When tetragonal TiWMo2Si8 (P4/mmm, #123) is calculated with MS0, the unit cell volume is 162.6 Å³ and the number of formula units Z is 1.